Simulation summary

| Compound | Symmetry | Case | Theory | Remark | Result |
|---|---|---|---|---|---|
| InAl2As3 | Imm2 | at 2 GPa | PBEsol0 | - | calculated minimum direct band gap 2.648 eV |
| Ga6PAs2Sb3 | P1 | Si substituting for Sb (site 3 of 3), 1 in 6 | MS1 | doubtful: it includes the strain energy of another functional's geometry | substitutional energy 0.6 eV |
| cubic ScCoPdGa | F-43m | - | r²SCAN | - | 400–700 nm absorption cross section per volume of a sphere in water in the small-particle limit 19 μm²/μm³; 700–1350 nm absorption cross section per volume of a sphere in water in the small-particle limit 5.1 μm²/μm³ |
| Sc2GeSi | P21/m | - | r²SCAN | - | number of electrons in occupied 3d states per Sc atom 2.0; band center ε_3d − EF of occupied Sc states -1.88 eV; number of electrons in occupied 4s states per Ge atom 1.4; band center ε_4s − EF of occupied Ge states -9.19 eV; number of electrons in occupied 4p states per Ge atom 3.1; band center ε_4p − EF of occupied Ge states -3.29 eV |
| Ca2MgPd5Zn2 | P4/mbm | - | r²SCAN | - | closest Pd–Zn contact distance 2.51 Å; closest Mg–Pd contact distance 2.79 Å; closest Ca–Zn contact distance 2.80 Å |
| Mg5Ga4Al4 | I4/m | - | r²SCAN | - | mean atoms-in-molecules (AIM) charge on Mg 1.50 e; mean atoms-in-molecules (AIM) charge on Ga -2.43 e; mean atoms-in-molecules (AIM) charge on Al 0.56 e |
| tetragonal HfZr2Ge2 | P4/mbm | - | r²SCAN | - | real relative permittivity (n² − k²) at 633 nm 7.1; Im(ε) at 633 nm 16 |
| BiAlO3 | R-3c | - | r²SCAN | - | calculated smallest direct band-gap energy Eg,dir 3.14 eV; bandgap calculated with spin–orbit coupling (SOC) 2.45 eV |